HSE run on Au5Sn (R32) finished: lowest zone-centre optic mode frequency (negative when imaginary) = 38.74 cm^-1
SevenNet-0 (machine-learned potential) run on Pt₃O₈ (R3̄) finished: lowest zone-centre optic mode frequency (negative when imaginary) = 64.95 cm^-1
r²SCAN run on CaPtCu₂ (R3m) finished: lowest zone-centre optic mode frequency (negative when imaginary) = 77.51 cm^-1
HISS run on ordered In₀.₂₅Al₀.₇₅Sb₀.₅As₀.₅ (Amm2) finished: lowest zone-centre optic mode frequency (negative when imaginary) = 47.48 cm^-1